When the 193Ir Mössbauer spectrum of SrIrGa3Al (space group Pmma) is calculated with DFT-r2SCAN, the iridium isomer shift referenced to metallic iridium is 0.47 mm/s.
When Ir-193 Mossbauer data on orthorhombic Ba₄Ir (space group Cmmm, No. 65) is calculated with r2SCAN+rVV10, the iridium isomer shift referenced to metallic iridium is 3.21 mm/s.